DFT results

bismuth platinum selenide (BiPtSe) (space group No. 164)
functional: r2SCAN+rVV10
volume of the conventional unit cell: 154.6 Å³
number of atoms in the cell: 6

AgAu2GeTe4 (space group I-42m)
functional: r2SCAN+rVV10
conventional cell volume: 479.8 Å³
number of formula units Z: 2
volume per atom: 29.99 Å³

Ge (space group Cmcm)
functional: PBEsol
unit-cell volume: 594.2 Å³
number of atoms in the cell: 24

MgIn2O4 (space group Cmcm)
functional: PBEsol
unit-cell volume: 326.3 Å³
number of atoms in the cell: 28
volume per atom: 11.65 Å³

Y-Ir-Cu compound Y2IrCu3 (space group No. 166)
functional: PET-OMat-S (machine-learned potential)
cell volume (hexagonal axes, Z = 3): 306.9 Å³

CuGaSTe (space group No. 164)
functional: HSE06+D3(BJ)
cell volume V: 170.2 Å³
number of atoms in the cell: 8

nickel aluminum telluride (Ni3Al2Te) (space group No. 166)
functional: r2SCAN
unit-cell volume (hexagonal axes): 499.0 Å³
number of atoms in the cell: 36

HfSeTe (space group No. 164)
functional: PBE+D3(BJ)
volume of the unit cell (Z = 2): 159.7 Å³

H2TeNF5 (space group P21)
functional: PET-OMAD-S+D3(BJ) (machine-learned potential)
cell volume V: 228.1 Å³
number of formula units Z: 2

ordered BaAl1.5In0.5O4 (space group No. 143)
functional: r2SCAN
unit-cell volume: 222.5 Å³
number of atoms in the cell: 14

Ag2CdGeTe4 (space group No. 42)
functional: r2SCAN
cell volume: 1026 Å³
number of atoms in the cell: 32

KHgPS4 (space group No. 82)
functional: AM05
volume of the unit cell: 425.3 Å³
number of formula units Z: 2
volume per atom: 30.38 Å³

AlB2-type YB2 (space group P6/mmm)
functional: SevenNet-0 (machine-learned potential)
unit-cell volume (3 atoms): 36.55 Å³

Ni-Mn-Ga compound Ni2MnGa (space group No. 139)
functional: MACE-MPA-0 (machine-learned potential)
unit-cell volume: 97.44 Å³
number of formula units Z: 2

BiFeO3 (bismuth ferrite) (space group No. 15)
functional: r2SCAN+U
unit cell volume: 497.2 Å³
number of formula units Z: 8
volume per atom: 12.43 Å³

Tb2Ni6InAl9 (space group P6/mmm)
functional: r2SCAN
unit cell volume: 276.5 Å³
number of formula units Z: 1
volume per atom: 15.36 Å³